Calculated properties

With DFT-HSE06, we obtain for monoclinic NbW4Mo (C2/m, no. 12) a cell volume V of 192.0 Å³ and a number of formula units Z of 2.